## B2 RuAl (Pm-3m)
rev-vdW-DF2 results
conventional cell volume: 26.76 Å³
number of formula units Z: 1

## TiAs2O5 (Cc)
r2SCAN+rVV10 results
unit cell volume: 568.0 Å³
number of atoms in the cell: 32
volume per atom: 17.75 Å³

## tetragonal VAs (I4$_1$md)
PET-OMAD-S (machine-learned potential) results
volume of the conventional unit cell: 117.3 Å³
number of formula units Z: 4
volume per atom: 14.66 Å³

## orthorhombic CsMgAuSe$_2$ (Cmme)
r2SCAN+SOC results
cell volume (Z = 4): 603.1 Å³
volume per atom: 30.15 Å³

## trigonal CoNiCu (P3m1)
PET-OMat-S (machine-learned potential) results
cell volume (Z = 1): 33.39 Å³

## Ta4Co3Ru5Al4 (P-43m)
r²SCAN results
unit cell volume (16 atoms): 225.6 Å³

## tetragonal SrIr$_2$In$_2$ (I4/mmm)
PET-OMat-S (machine-learned potential) results
volume of the conventional unit cell (10 atoms): 229.9 Å³
volume per atom: 22.99 Å³

## orthorhombic Sr(N$_3$)$_2$ (Fddd)
HSE06 results
unit cell volume (Z = 8): 853.4 Å³
volume per atom: 15.24 Å³

## tetragonal Sc$_2$MnGaC (P4/mmm)
r²SCAN results
unit-cell volume (Z = 1): 79.35 Å³

## NaSmP4O12 (P21/c)
r²SCAN results
unit cell volume: 928.1 Å³
number of atoms in the cell: 72

## Ca2Cu3Er (No. 156)
r²SCAN results
unit cell volume: 152.3 Å³
number of formula units Z: 1

## rhombohedral Cs$_3$TlF$_4$ (R3m)
LDA results
cell volume (hexagonal axes): 578.5 Å³
number of atoms in the cell: 24